DFT results

Within r²SCAN+rVV10 shifted to the HSE06 gap, CsAlP2Se6S in C2 is found to have a computed absorption threshold measured from the band-gap energy of 0.20 eV, a lowest photon energy with direct absorption coefficient α_dir ≥ 10 μm⁻¹ of 2.98 eV, a direct-transition absorption coefficient α(589 nm) of 0.00 per μm and a η_max of an ideal 0.5 μm thick solar cell (direct transitions only) of 9.5 %.